First-principles data

- AlN<sub>2</sub>Pb<sub>2</sub>Zr<sub>4</sub> (space group No. 160): r2SCAN net magnetic moment μ 0.00 Bohr magnetons per atom
- Co<sub>3</sub>Fe<sub>2</sub>Si<sub>3</sub> (space group No. 38): HSE06 net magnetic moment μ 0.99 Bohr magnetons per atom
- Ga<sub>2</sub>NSc<sub>6</sub> (space group No. 225): r2SCAN (remark: the magnetic order is undecided) net magnetic moment μ 0.12 Bohr magnetons per atom
- FeO<sub>14</sub>P<sub>4</sub>V (space group No. 1): r2SCAN+U net magnetic moment μ 0.00 Bohr magnetons per atom
- La<sub>2</sub>SnZn (space group No. 11): r2SCAN net magnetic moment μ 0.00 Bohr magnetons per atom
- CuV2O6 (space group P-1): PBEsol net magnetic moment μ 0.11 Bohr magnetons per atom
- CoCu<sub>3</sub>Ni (space group No. 44): PBEsol net magnetic moment μ 0.37 Bohr magnetons per atom
- CoGa<sub>6</sub>Ni<sub>5</sub> (space group No. 71): r2SCAN net magnetic moment μ 0.00 Bohr magnetons per atom
- Lu4Al2O9 (space group P21/c): r2SCAN net magnetic moment μ 0.00 Bohr magnetons per atom
- Al<sub>3</sub>Co<sub>7</sub> (space group No. 12): r2SCAN net magnetic moment μ 1.06 Bohr magnetons per atom
- EuF3 (space group Pnma): r2SCAN net magnetic moment μ 1.50 Bohr magnetons per atom
- Ga<sub>4</sub>O<sub>5</sub> (space group No. 12): r2SCAN net magnetic moment μ 0.00 Bohr magnetons per atom
- Cu3ZnO4 (space group P-43n): r2SCAN+U net magnetic moment μ 0.00 Bohr magnetons per atom
- Cr<sub>7</sub>FeN<sub>16</sub> (space group No. 187): r2SCANh net magnetic moment μ 0.08 Bohr magnetons per atom
- HgCr2Se4 (space group Fd-3m): vdW-DF3-opt2 net magnetic moment μ 0.86 Bohr magnetons per atom [experimental value: saturation moment per atom = 0.806 μB (spinel)]
- SY<sub>2</sub> (space group No. 164): r2SCAN+rVV10 net magnetic moment μ 0.00 Bohr magnetons per atom